{"compound": "Mn3Ni", "space_group": "I4/mmm, #139", "method": "revTPSS", "net magnetic moment per formula unit [μB]": 0.00}
{"compound": "ScInTe3", "space_group": "R3m, #160", "method": "HSE06 hybrid DFT", "net magnetic moment per formula unit [μB]": 0.00}
{"compound": "Cu2Sb-type MnAlGe", "space_group": "P4/nmm", "method": "r2SCAN+rVV10", "net magnetic moment per formula unit [μB]": 2.4}
{"compound": "Sr2RuTaO6", "space_group": "C2/m", "method": "r2SCAN meta-GGA", "net magnetic moment per formula unit [μB]": 1.0}
{"compound": "LaIrPO", "space_group": "P4/nmm, #129", "method": "r2SCAN meta-GGA", "net magnetic moment per formula unit [μB]": 0.00}
{"compound": "Sc3CoAg2", "space_group": "P4/mmm", "method": "vdW-DF-C09", "net magnetic moment per formula unit [μB]": 0.40}
{"compound": "Cs3CeY2Se6", "space_group": "C2/m, #12", "method": "r2SCAN+rVV10", "net magnetic moment per formula unit [μB]": 1.00}
{"compound": "Cs3FeS5", "space_group": "C2/m, #12", "method": "r2SCAN+rVV10", "net magnetic moment per formula unit [μB]": 0.00}
{"compound": "rucklidgeite (PbBi2Te4)", "method": "rev-vdW-DF2", "net magnetic moment per formula unit [μB]": 0.00}
{"compound": "CaNi2O4", "space_group": "I41/a, #88", "method": "GGA-PBE", "remark": "other calculations of this phase find no net moment", "net magnetic moment per formula unit [μB]": 2.00}
{"compound": "silver chromium disulfide", "space_group": "R3m, #160", "method": "PBE0", "remark": "other calculations of this phase find no net moment", "net magnetic moment per formula unit [μB]": 3.0}
{"compound": "La2CoGe3", "space_group": "P6/mmm, #191", "method": "r2SCAN meta-GGA", "net magnetic moment per formula unit [μB]": 0.00}